- calcium gold germanide (CaAu2Ge2) (space group I4/mmm): DFT (r2SCAN) ΔHf -0.46 eV atom⁻¹
- ordered InBr0.25Cl0.75 (space group Cm): DFT-PBEsol ΔHf -0.79 eV atom⁻¹
- indium tantalum oxide (InTaO4) (space group C2/m): hybrid DFT (HSE06) ΔHf -2.42 eV atom⁻¹
- RbFe(SO4)2 (space group P-3): r²SCAN+U ΔHf -1.80 eV atom⁻¹
- chromium silver selenide (CrAgSe4) (space group P2/m): DFT (LDA) (remark: doubtful: it includes the strain energy of another functional's geometry) ΔHf -0.12 eV atom⁻¹
- hafnium zirconium sulfide (HfZr2S6) (space group C2/m): DFT (r2SCAN) ΔHf -1.77 eV atom⁻¹
- barium samarium niobium oxide (Ba2SmNbO6) (space group Fm-3m): DFT (r2SCAN) ΔHf -3.33 eV atom⁻¹
- Al7As3Sb4 (space group R3): SOGGA11 (remark: doubtful: it includes the strain energy of another functional's geometry) ΔHf -0.36 eV atom⁻¹
- MgTa2Ti (space group P4/mmm): DFT (r2SCAN) ΔHf 0.19 eV atom⁻¹
- LaPtGa2Al (space group Imm2): DFT-PBEsol ΔHf -0.87 eV atom⁻¹
- samarium nickel antimonide (Sm6Ni15Sb10) (space group P63/m): r²SCAN+rVV10 ΔHf -0.64 eV atom⁻¹
- hafnium titanium carbide (Hf2Ti2C3) (space group R-3m): DFT-PBEsol ΔHf -0.83 eV atom⁻¹
- lithium thallium manganese chloride (Li3Tl3MnCl8) (space group R-3m): r²SCAN+U+rVV10 ΔHf -1.58 eV atom⁻¹
- As2 Fr1 Se4 (space group P-1): r²SCAN+rVV10 ΔHf -0.46 eV atom⁻¹
- YTaIr2Sb2 (space group Pmn21): r²SCAN+rVV10 (remark: doubtful: it includes the strain energy of another functional's geometry) ΔHf -0.88 eV atom⁻¹
- As1 Ge1 Te3 (space group P21/m): r²SCAN+rVV10 ΔHf 0.02 eV atom⁻¹
- Ca2ScPd4Ge3 (space group P-4m2): SCAN+rVV10 ΔHf -0.89 eV atom⁻¹
- HfRuIrZn (space group Pmmm): DFT (r2SCAN) ΔHf -0.60 eV atom⁻¹
- Mg4HgS5 (space group R3m): DFT (r2SCAN) ΔHf -1.35 eV atom⁻¹
- copper iron chromium selenide (CuFeCrSe4) (space group P4122): DFT (r2SCAN) ΔHf -0.49 eV atom⁻¹
- tantalum gallium phosphide (Ta5GaP2) (space group I4/mcm): DFT (r2SCAN) ΔHf -0.69 eV atom⁻¹
- Cu2 Hg1 S1 Se3 Si1 (space group Cm): DFT (r2SCAN) ΔHf -0.39 eV atom⁻¹
- rhodium zinc antimonide (Rh3Zn2Sb) (space group P-3m1): r²SCAN+SOC ΔHf -0.47 eV atom⁻¹
- intermetallic Cs2CdPb (space group Cmcm): HSE06+D3 ΔHf -0.19 eV atom⁻¹
- Mn1 Pt1 S2 Se2 (space group P2/m), SL with (m, n) = (4, 4): rev-vdW-DF2 ΔHf -0.45 eV atom⁻¹
- Sc6PtAuIn4 (space group I4/mmm): DFT (r2SCAN) ΔHf -0.73 eV atom⁻¹
- RbFeS2 (space group Immm): r²SCAN+rVV10 ΔHf -1.05 eV atom⁻¹
- intermetallic Zr2PtNi2 (space group P4/mbm): MACE-MPA-0 (machine-learned potential) ΔHf -0.71 eV atom⁻¹
- intermetallic Mn2Ni3 (space group I4/mmm): DFT-PBEsol (remark: not the ground state; doubtful: it relaxed to a cell whose proportions differ from the given one's by over 8%) ΔHf 0.04 eV atom⁻¹
- GaP3N6 (space group Pna21): r²SCAN+rVV10 ΔHf -0.58 eV atom⁻¹
- Ti2Ni4P3 (space group Amm2): r²SCAN+rVV10 ΔHf -0.93 eV atom⁻¹
- intermetallic Hf3Sc5In (space group Imm2): DFT (r2SCAN) ΔHf -0.04 eV atom⁻¹